First-principles data

crystal  space group  method  frequency of the lowest Γ-point optical mode (negative values denote imaginary frequencies) [cm⁻¹]
ordered Sn$_{0.375}$Si$_{0.625}$  No. 160  PET-MAD-S 1.6 (machine-learned potential)  37.67